hexagonal WN(0001)/hexagonal BaAgSb(0001) contact
functional: r2SCAN+rVV10 with HSE06 band edges
remark: this method failed a lab check: a barrier's change between two metals on one substrate
n-type SBH: 0.863 eV
p-type SBH: -0.508 eV

C18H28N4O2S2Si [P-1]
functional: HSE06 hybrid DFT
calculated band-gap energy: 3.94 eV

Sr6SeS5 [C2/m], Va_Se
functional: HSE06 hybrid DFT
remark: further charges may be stable
(+2/+1) thermodynamic transition level above the valence band edge: 1.65 eV
(+2/+1) thermodynamic transition level below the conduction band edge: 1.71 eV
(+1/0) thermodynamic transition level above the valence band edge: 2.81 eV
(+1/0) thermodynamic transition level below the conduction band edge: 0.54 eV

ordered Ca2NBr0.5I0.5 [R-3m]
functional: DFT-LDA
mean atomic volume: 20.4 Å3/atom

HoNaRb2F6 [I4/m], Va_Rb
functional: r2SCAN with HSE06 band edges
remark: further charges may be stable
emission linewidth at room temperature for electron capture by the 0 charge state: 1.03 eV

In2Sr3P4 [Pnnm]
functional: r2SCAN+rVV10
formation energy: -1.03 eV atom⁻¹

AuCuMn [I4mm]
functional: r2SCAN meta-GGA
real part of the dielectric function at 633 nm: -0.78
imaginary part of the dielectric function at 633 nm: 11

SnPuCsSe3 [P21/m]
functional: r2SCAN+rVV10
electric field gradient Vzz at Cs: -7.23 ×10²¹ V/m²
(Vxx − Vyy)/Vzz at the Cs site: 0.30
Cs quadrupolar coupling constant CQ (absolute value): 0.600 MHz
highest nuclear quadrupole resonance frequency of cesium: 0.127 MHz
electric field gradient Vzz at Sn: -11.8 ×10²¹ V/m²
(Vxx − Vyy)/Vzz at the Sn site: 0.16

TiScPbBaO6 [F-43m]
functional: PBEsol+U
net magnetization: 0.00 μB/atom

Nb4C2AsS [P-6m2]
functional: r2SCAN meta-GGA
ρλ product along the least favorable axis: 23.5 ×10⁻¹⁶ Ω m²

CsTe2O6 [R-3m]
functional: r2SCAN meta-GGA
Cs-projected mean phonon frequency: 54 1/cm
Te-projected mean phonon frequency: 230 1/cm
O-projected mean phonon frequency: 401 1/cm

NpCa2Na2O6 [C2/m]
functional: r2SCAN meta-GGA
formation energy relative to the convex hull: 57 meV atom⁻¹
atomisation energy per atom: 5.38 eV atom⁻¹
density: 4.65 g/cm^3
formation energy per atom including spin-orbit coupling: -2.885 eV atom⁻¹